DFT results

When Cs2Pu3S6 (space group C2/m) is calculated with r²SCAN+rVV10, the per-atom electron population of the occupied Cs(5p) states is 6.0, the occupied Cs 5p band center relative to the valence band maximum is -8.96 eV, the per-atom electron population of the occupied Pu(6d) states is 2.1, the per-atom electron population of the occupied Pu(5f) states is 5.2, the occupied Pu 5f band center relative to the valence band maximum is -1.10 eV and the per-atom electron population of the occupied S(3p) states is 4.6.
When a neutral vacant Te site in Sc2SiTe (space group R-3m) is calculated with r2SCAN, the ΔM_tot per vacancy is 0.00 μ_B.
We ran r2SCAN on YPt2Si2 (space group Fmmm) and found that its absorption cross section per unit volume of a small sphere in water from 400 to 700 nm is 20 μm²/μm³ and its absorption cross section per unit volume of a small sphere in water from 700 to 1350 nm is 5.6 μm²/μm³.
We ran r2SCAN on BiScO3 (space group C2/m) and found that its volumetric mass density is 7.01 g cm⁻³.
We ran HSE06 on a randomly mixed alloy of AgAlTe0.75S1.25 (space group I-42d) and found that its bandgap calculated with spin–orbit coupling (SOC) is 2.08 eV.
When FrRuCl2F4 (space group P-1) is calculated with r2SCAN (remark: not the ground state), the formation enthalpy is -1.96 eV per atom.
When Pr3UO6Cl3 (space group P63/m) is calculated with HSE06 (remark: 4f levels left out), the theoretical band gap Eg is 3.02 eV.
When ordered Hg0.2Zn0.8S0.6Te0.4 (space group R3m) is calculated with SevenNet-l3i5 (machine-learned potential), the C44 is 17.09 GPa, the Hill-averaged Poisson ratio is 0.342, the isotropic aggregate VP is 3.781 km/s, the polycrystalline transverse sound velocity is 1.854 km/s and the Debye temperature from elastic constants is 210.9 K.
We ran HSE06 on Na2NiMnO4 (space group P2/m) and found that its maximum absolute local magnetic moment on Mn (atomic-sphere integration) is 2.70 μ_B and its maximum absolute local magnetic moment on Ni (atomic-sphere integration) is 1.68 μ_B.
We ran HSE06+SOC on holes in zinc-blende CdS (space group F-43m) and found that its Seebeck coefficient S at T = 300 K and doping concentration 1e+18 cm⁻³ is 577 uV/K, its Seebeck coefficient S at T = 300 K and doping concentration 1e+19 cm⁻³ is 380 uV/K, its Seebeck coefficient S at T = 300 K and doping concentration 1e+20 cm⁻³ is 200 uV/K and its Seebeck coefficient S at T = 300 K and doping concentration 1e+21 cm⁻³ is 67 uV/K.
When Y3PON4(101) (space group I4/mcm) is calculated with r2SCAN, the surface energy per unit area is 1.52 J m-2.
We ran r2SCAN on MgB4O7 (space group Cmcm) and found that its specific heat at constant volume at 298 K is 0.814 J/g·K.
We ran r2SCAN on YbPdIn2 (space group Cmcm) and found that its B0 is 75 GPa.
When LiZr2N3 (space group C2/c) is calculated with DD-r²SCANH with spin-orbit coupling, the theoretical band gap Eg is 1.76 eV.
When Rb2ScSbSe4 (space group R-3m) is calculated with vdW-DF3-opt2, the volume per atom is 28.7 A^3/atom.
When MnGaIrO6 (space group C2/c) is calculated with r²SCAN+U shifted to the HSE06 gap, the zero-frequency electronic refractive index is 3.48, the electronic contribution to the dielectric constant is 12.1, the index of refraction at 589 nm is 3.04, the long-wavelength birefringence is 0.474, the birefringence (λ = 589 nm) is 0.953 and the direct-transition absorption onset at α = 1 × 10⁴ cm⁻¹ is 1.13 eV.
When Cs4KCd3F12 (space group Im-3m) is calculated with r2SCAN, the main component Vzz of the EFG tensor at Cs is 1.95 ×10²¹ V/m², the η of the EFG at Cs is 0.00, the absolute value of the nuclear quadrupole coupling constant of cesium is 0.162 MHz, the highest Cs NQR frequency is 0.035 MHz, the main component Vzz of the EFG tensor at K is 0.00 ×10²¹ V/m² and the main component Vzz of the EFG tensor at Cd is -8.01 ×10²¹ V/m².
When Ti6Mn23 (space group Fm-3m) (double counting: fixed, bands: pbesol, kelvin: 600) is calculated with PBEsol+DMFT at 600 K with a fixed double counting, the minimum of the magnetic-ion character at the VBM and at the CBM (DMFT, 0 if gapless or if the gap is set by a wide band) is 0.00 % and the mean persistent Mn moment (DMFT) is 1.82 μ_B.
When an a-SiO2/mostly crystalline HfO2 interface with a 50/50 Dy/Ra mixed-oxide layer is calculated with r2SCAN (remark: a learned potential made the glass), the ΔVt is -0.805 V, the added thickness is 3.160 Å and the relative energy per cation (crystalline oxide = 0) is -0.674 eV.
We ran r2SCAN on ScZr5 (space group Cmmm) and found that its number of interstitial electrons per formula unit is 0.06.
When Rb4IrS4 (space group C2/m) is calculated with PBEsol+SOC (remark: not the ground state), the magnetic moment is 0.31 Bohr magnetons per atom.
When C10H16O5 (space group P-1) is calculated with r²SCAN+rVV10, the mean Bader effective charge QB of C is 0.43 e, the mean Bader effective charge QB of H is 0.11 e and the mean Bader effective charge QB of O is -1.21 e.
When CaV2O6 (space group C2/m) (uniaxial strain ε = -0.5% along [010]) is calculated with PET-OMAD-S (machine-learned potential), the volume per atom is 14.8 A^3/atom.
When Co replacing Ni (9-fold site) in a sheet of TaNi2Te3 (1/12 substitution) is calculated with WC, the mean density of states in a window of roughly ±0.4 eV centred on EF is 0.663 states/eV per atom.
We ran r2SCAN on Fe2Pd3Pt4 (space group C2/m) and found that its plasma energy is 4.18 eV, its rms band velocity at the Fermi level is 3.71 ×10⁵ m/s, its ρ·λ is 13.0 ×10⁻¹⁶ Ω m², its minimum plasma frequency is 3.93 eV, its largest intraband plasma frequency is 4.40 eV and its resistivity × MFP along the best axis is 12.3 ×10⁻¹⁶ Ω m².
When Y8As3Te4Se (space group R-3m) is calculated with r²SCAN+rVV10, the N(EF) with SOC is 0.33 per eV per atom.
When NaAuSe (space group Cmcm) is calculated with PET-MAD-S 1.6 (machine-learned potential), the Voigt–Reuss–Hill shear modulus is 7.16 GPa, the Young's modulus (Voigt–Reuss–Hill average) is 19.17 GPa, the Hill-averaged Poisson ratio is 0.339, the isotropic aggregate VP is 2.123 km/s, the polycrystalline transverse sound velocity is 1.047 km/s and the Debye temperature from elastic constants is 119.2 K.
When Sn on C's site in C (space group Fd-3m) is calculated with DD-RSH-CAM, the donor level (+1/0) above Ev is 0.44 eV and the donor level (+1/0) below Ec is 5.14 eV.
When a neutral Zn vacancy in ZrCu4Zn (space group F-43m) (24-atom cell) is calculated with LDA, the mean density of states in a window of roughly ±0.4 eV centred on EF is 0.480 states/eV per atom.
We ran r2SCAN on ScTiAl6 (space group P-6m2) and found that its free-carrier plasma energy without interband screening is 3.76 eV, its minimum unscreened plasma energy over polarizations is 3.23 eV, its lowest plasmon energy is 16.13 eV, its αs (opaque sample) is 41 %, its luminous transmittance of a 10 nm thick film is 16 % and its spectral width of the indefinite-permittivity range is 0.00 eV.
When CaMg3O4 (space group Pmmm) is calculated with r2SCAN, the mean Bader effective charge QB of Ca is 1.49 e, the mean Bader effective charge QB of Mg is 1.74 e and the mean Bader effective charge QB of O is -1.68 e.
We ran r²SCAN with HSE06 band edges on Mg replacing Ga in SrGa2O4 (space group P21) (2a (0.29, 0.33, 0.81), allowed μi giving the lowest defect ΔHf) and found that its formation energy (charge +2, Fermi level at VBM) is 1.82 eV, its formation energy (charge 0, Fermi level at VBM) is 2.23 eV and its formation energy (charge -1, Fermi level at VBM) is 3.62 eV.